TaCu5 [P-62m, no. 189] / r2SCAN meta-GGA / cell volume V (6 atoms): 75.79 Å³
Ga2TeS [P63mc] / rev-vdW-DF2 / cell volume V: 210.1 Å³ / number of atoms in the cell: 8